r2SCAN run on TiWTc2 (F-43m, No. 216) finished: unit-cell volume (16 atoms) = 238.6 Å³, volume per atom = 14.91 Å³